Calculated properties

tetragonal MgCdPtO4 (P4_122) by derived from HSE06, and from the study of doping limits (r²SCAN, against HSE06's band edges) -> span between the two doping limits 1.57 eV